Simulation summary

Crystal, Space group, Method, Remark, Result
HfZrGeSiO₈, I4̄, GGA-PBE, -, volume of the unit cell 249.0 Å³; number of formula units Z 2
WO₃, P2/c, r²SCAN, -, volume of the unit cell 215.8 Å³; number of atoms in the cell 16
D03 Ta₃W, -, revTPSS, -, volume of the unit cell 272.3 Å³; number of atoms in the cell 16
C14 ScMn₂, -, optB86b-vdW, -, volume of the unit cell 163.3 Å³; number of formula units Z 4; volume per atom 13.61 Å³
MgAuBi, P6₃/mmc, r²SCAN, -, volume of the unit cell 137.4 Å³; number of atoms in the cell 6
scheelite-type AgTcO₄, -, r²SCAN, -, volume of the unit cell (24 atoms) 324.5 Å³
ScHfFe₃Ir, P6₃mc, GGA-PBE, -, volume of the unit cell 175.0 Å³; number of formula units Z 2; volume per atom 14.58 Å³
CsLiSi₂O₅, P2₁, r²SCAN, -, volume of the unit cell (Z = 2) 257.2 Å³; volume per atom 14.29 Å³
K₅Cu₃Cl₉, I4mm, r²SCAN+rVV10, -, volume of the unit cell 846.3 Å³; number of formula units Z 2
CuInSe₂, Pbam, r²SCAN+rVV10, -, volume of the unit cell (16 atoms) 390.7 Å³; volume per atom 24.42 Å³
CaYRh₄, F4̄3m, TM, -, volume of the unit cell 420.2 Å³; number of formula units Z 4; volume per atom 17.51 Å³
UNp₅S₆, C2/m, r²SCAN, -, volume of the unit cell (Z = 2) 538.3 Å³
PtNi₃Ge₄, P2₁/m, MACE-MPA-0 (machine-learned potential), -, volume of the unit cell 233.5 Å³; number of formula units Z 2
C40 TaSi₂, -, PET-OMAD-S (machine-learned potential), -, volume of the unit cell (Z = 3) 128.8 Å³
B2 RuGa, Pm3̄m, r²SCAN+D3, -, volume of the unit cell 26.62 Å³; number of formula units Z 1
Sn2HfO4, P42/mbc, GGA-PBEsol, -, volume of the unit cell 476.0 Å³; number of atoms in the cell 28; volume per atom 17.00 Å³
Li₂ZnGeSe₄, Pmn2₁, r²SCAN, -, volume of the unit cell 372.1 Å³; number of formula units Z 2
YMn₆Ga₆, Imm2, r²SCAN, -, volume of the unit cell 409.5 Å³; number of atoms in the cell 26; volume per atom 15.75 Å³
BiSbGeO5, Cm, r²SCAN, -, volume of the unit cell 465.9 Å³; number of formula units Z 4
Ni3GeSi2, Pm, LDA, -, volume of the unit cell (Z = 2) 137.4 Å³; volume per atom 11.45 Å³
BiIn₃Se₂Te₄, Imm2, GGA-PBEsol, -, volume of the unit cell 566.9 Å³; number of atoms in the cell 20; volume per atom 28.35 Å³
LaEuP₂O₈, I4̄m2, PET-OMat-S (machine-learned potential), -, volume of the unit cell 329.3 Å³; number of atoms in the cell 24
Fe₂Rh₃Au₃Al₄, I4/mmm, GGA-PBEsol, -, volume of the unit cell 338.3 Å³; number of atoms in the cell 24; volume per atom 14.10 Å³
Sn₂SeTe, R3̄m, GGA-PBE, -, volume of the unit cell (hexagonal axes) 361.1 Å³; number of formula units Z 3
Hf2NiRh, P4/mmm, GGA-PBEsol, -, volume of the unit cell 64.41 Å³; number of atoms in the cell 4
Ti₃ZnAl₂, P4/mmm, LDA, -, volume of the unit cell 89.92 Å³; number of formula units Z 1; volume per atom 14.99 Å³
Zr5Sn3O, P63/mcm, GGA-PBEsol, -, volume of the unit cell (Z = 2) 346.0 Å³
CsCdBrCl2, P4/mmm, r²SCAN+rVV10, -, volume of the unit cell (Z = 1) 149.9 Å³
ZnLa2, Cmcm, PET-MAD-S 1.6 (machine-learned potential), doubtful: it relaxed to a cell whose proportions differ from the given one's by over 8%, volume of the unit cell (Z = 4) 352.6 Å³; volume per atom 29.38 Å³
RbKCa2As2, P4mm, HSE06, -, volume of the unit cell 207.0 Å³; number of formula units Z 1
delta-Al₃Ni₂, P3̄m1, MACE-MPA-0 (machine-learned potential), -, volume of the unit cell 69.25 Å³; number of formula units Z 1
K₄CdO₃, Cc, r²SCAN+rVV10, -, volume of the unit cell 682.6 Å³; number of atoms in the cell 32